{"compound": "Sc₃Ir₂Sn₃", "space_group": "P6̄2m", "method": "DFT-r2SCAN", "Sc 3d PDOS at E_F (states/eV/Sc atom)": 0.33, "Ir 5d PDOS at E_F (states/eV/Ir atom)": 0.26, "Sn 5s PDOS at E_F (states/eV/Sn atom)": 0.056, "Sn 5p PDOS at E_F (states/eV/Sn atom)": 0.29}